r2SCAN meta-GGA run on Ga3Ni2Ca3 [Cmcm] finished: middle principal plasma frequency normalised by the highest = 0.57, flat-surface absorptance averaged over the solar spectrum = 36 %, visible light transmittance of a film 10 nm thick = 33 %, localised surface plasmon Q factor (−ε1/ε2) for 633 nm light = 0.37, R at 633 nm = 59 %, polarised reflectance contrast ΔR at 633 nm = 18 points
r2SCAN+rVV10 run on SrLa3Te4 [R-3m] finished: middle principal plasma frequency normalised by the highest = 1, flat-surface absorptance averaged over the solar spectrum = 59 %, localised surface plasmon Q factor (−ε1/ε2) for 300 nm light = 0.00
r2SCAN meta-GGA run on ZnK2Sb [R3m] finished: middle principal plasma frequency normalised by the highest = 1, flat-surface absorptance averaged over the solar spectrum = 70 %, visible light transmittance of a film 200 nm thick = 1 %, localised surface plasmon Q factor (−ε1/ε2) for 555 nm light = 0.00, R at 555 nm = 35 %, polarised reflectance contrast ΔR at 555 nm = 14 points
r2SCAN meta-GGA run on YGe2 [Cmmm] finished: middle principal plasma frequency normalised by the highest = 0.91, flat-surface absorptance averaged over the solar spectrum = 39 %, visible light transmittance of a film 10 nm thick = 23 %, localised surface plasmon Q factor (−ε1/ε2) for 633 nm light = 0.30, R at 633 nm = 61 %, polarised reflectance contrast ΔR at 633 nm = 9 points
r2SCAN meta-GGA run on Ni4SiB [P21/m] finished: middle principal plasma frequency normalised by the highest = 0.88, flat-surface absorptance averaged over the solar spectrum = 43 %, visible light transmittance of a film 10 nm thick = 23 %, localised surface plasmon Q factor (−ε1/ε2) for 633 nm light = 0.02, R at 633 nm = 55 %, polarised reflectance contrast ΔR at 633 nm = 5 points
r2SCAN meta-GGA run on Ti2SnN [P63/mmc] finished: middle principal plasma frequency normalised by the highest = 1, flat-surface absorptance averaged over the solar spectrum = 42 %, visible light transmittance of a film 10 nm thick = 25 %, localised surface plasmon Q factor (−ε1/ε2) for 633 nm light = 0.00, R at 633 nm = 52 %, polarised reflectance contrast ΔR at 633 nm = 2 points
r2SCAN meta-GGA run on CoHf2NbS6 [R-3], wavelength: 633, thickness: 10 (remark: only rough, in a semimetal) finished: middle principal plasma frequency normalised by the highest = 0.62
r2SCAN meta-GGA run on Ti6Ni7 [R-3m] finished: middle principal plasma frequency normalised by the highest = 1, flat-surface absorptance averaged over the solar spectrum = 36 %, visible light transmittance of a film 10 nm thick = 20 %, localised surface plasmon Q factor (−ε1/ε2) for 633 nm light = 0.27, R at 633 nm = 63 %, polarised reflectance contrast ΔR at 633 nm = 5 points